| compound | symmetry | theory | result |
|---|---|---|---|
| CuAuTe₂ | P3m1 | OFR2 | volume of the conventional unit cell 105.8 Å³; number of formula units Z 1 |
| Zr₃ScB₂C₄ | Amm2 | r²SCAN | volume of the conventional unit cell (Z = 2) 239.8 Å³ |
| BiSiS3 | R-3 | rev-vdW-DF2 | volume of the conventional unit cell (hexagonal axes, 30 atoms) 728.7 Å³; volume per atom 24.29 Å³ |
| La2AgSi | Fm-3m | r²SCAN | volume of the conventional unit cell (Z = 4) 425.8 Å³; volume per atom 26.61 Å³ |
| ordered Sn₀.₇₅Ge₀.₂₅Te | Fmmm | PET-OMat-S (machine-learned potential) | volume of the conventional unit cell (32 atoms) 1007 Å³; volume per atom 31.48 Å³ |
| LaBi₂FeO₆ | R3 | PET-OMat-S (machine-learned potential) | volume of the conventional unit cell (hexagonal axes) 461.4 Å³; number of atoms in the cell 30 |
| Cd2Pd3Si | R-3m | GGA-PBEsol | volume of the conventional unit cell (hexagonal axes) 289.5 Å³; number of formula units Z 3; volume per atom 16.08 Å³ |
| Sr₂CdSe₃ | Immm | LDA | volume of the conventional unit cell 315.7 Å³; number of atoms in the cell 12 |
| Sr₂Ca₂FePtO₈ | Amm2 | GGA-PBEsol | volume of the conventional unit cell 357.5 Å³; number of formula units Z 2 |
| RbNa2Th2Mg4P4N2F | I4/mmm | r2SCAN+rVV10 | volume of the conventional unit cell 645.8 Å³; number of formula units Z 2; volume per atom 20.18 Å³ |
| Pb₃GeSe₄ | Pm3̄m | PET-MAD-S 1.6 (machine-learned potential) | volume of the conventional unit cell (Z = 1) 224.5 Å³; volume per atom 28.07 Å³ |
| KInS2 | R-3m | r²SCAN | volume of the conventional unit cell (hexagonal axes) 287.5 Å³; number of formula units Z 3 |
| HfTa₂CrC₄ | C2/m | r²SCAN | volume of the conventional unit cell (Z = 2) 177.4 Å³; volume per atom 11.09 Å³ |
| ordered Ge₀.₄Si₀.₆ | C2/m | GGA-PBEsol | volume of the conventional unit cell (20 atoms) 423.3 Å³ |
| InGaSb₂ | P3m1 | BLYP | volume of the conventional unit cell 143.5 Å³; number of formula units Z 1 |
| Si₄GeCSn₂ | Pm | GGA-PBEsol | volume of the conventional unit cell 166.4 Å³; number of formula units Z 1 |